r2SCAN predicts that Mg2As2O7·2H2O [P21/c] has a heat of formation of -1.7 eV atom⁻¹.